crystal; symmetry; functional; states at the Fermi level [per eV per atom]
MnPt5; C2/m; r²SCAN; 1.07